Computed values

[PET-OMat-S (machine-learned potential)] Gd4Fe3CoSi4 (space group I-42m): unit-cell volume = 438.1 Å³, number of formula units Z = 2, volume per atom = 18.26 Å³
[SG4] Y3Au2Pd3 (space group P-62m): conventional cell volume = 163.5 Å³, number of formula units Z = 1, volume per atom = 20.44 Å³
[GAM] CaMgPd2Ge2 (space group P-3m1): volume of the conventional unit cell = 117.3 Å³, number of formula units Z = 1
[r2SCAN meta-GGA] Cs2AgAu (space group Fm-3m): unit cell volume (Z = 4) = 657.4 Å³
[r2SCAN meta-GGA] Sr2C3 (space group Fdd2): cell volume (Z = 8) = 755.2 Å³, volume per atom = 18.88 Å³
[HSE06 hybrid DFT] VTl2F4 (space group I4/mmm): conventional cell volume = 248.6 Å³, number of formula units Z = 2
[DFT (PBE)] In5P2As2Sb (space group Imm2): unit cell volume (20 atoms) = 590.7 Å³
[r2SCAN meta-GGA] CsLiZnTe2 (space group P3m1): unit-cell volume (5 atoms) = 163.9 Å³, volume per atom = 32.78 Å³
[r2SCAN meta-GGA] Cu3Ga (space group Pmmn): volume of the unit cell (Z = 2) = 96.88 Å³, volume per atom = 12.11 Å³
[r2SCAN meta-GGA] Ag8BrCl (space group Amm2): unit cell volume = 415.4 Å³, number of formula units Z = 2
[HSE06+D3] Pd2IBr3 (space group C2): cell volume = 629.8 Å³, number of atoms in the cell = 24, volume per atom = 26.24 Å³
[HSE06 hybrid DFT] Ta3WC4 (space group Pm-3m): unit-cell volume (8 atoms) = 86.35 Å³
[DFT (PBEsol)] ordered Mg0.5Cd0.5Se (space group R-3m): volume of the unit cell (hexagonal axes, 12 atoms) = 255.6 Å³
[optB86b-vdW] V2MoSi2 (space group P4/mbm): volume of the unit cell (10 atoms) = 134.8 Å³
[DFT-LDA] Sc2FeAl4Sn2 (space group I4/mmm): unit cell volume (Z = 2) = 325.8 Å³
[HSE06+D3] Rb2SnTeSe2 (space group C2/m): cell volume = 868.3 Å³, number of atoms in the cell = 24
[DFT (PBEsol)] ZnTe (space group P63mc): cell volume = 558.2 Å³, number of formula units Z = 10, volume per atom = 27.91 Å³
[DFT-LDA] PdAl2 (space group Fm-3m): cell volume (Z = 4) = 200.1 Å³
[DFT-LDA] CaCoSn (space group P4/nmm) (remark: doubtful): unit cell volume = 123.4 Å³, number of atoms in the cell = 6
[r2SCAN meta-GGA] Cs4V2O7 (space group C2/m): unit cell volume (Z = 2) = 567.1 Å³
[MACE-MPA-0 (machine-learned potential)] Cd3HgSb4AsP3 (space group Cm): unit cell volume = 635.8 Å³, number of formula units Z = 2, volume per atom = 26.49 Å³
[r2SCAN meta-GGA] HfTaSi (space group Pnma): unit cell volume = 210.1 Å³, number of atoms in the cell = 12
[PET-OMAD-S (machine-learned potential)] MoPtPd (space group Imm2): volume of the unit cell = 88.12 Å³, number of formula units Z = 2, volume per atom = 14.69 Å³
[r2SCAN meta-GGA] NaLaRu4As4 (space group P4/mmm): unit cell volume (Z = 1) = 187.5 Å³, volume per atom = 18.75 Å³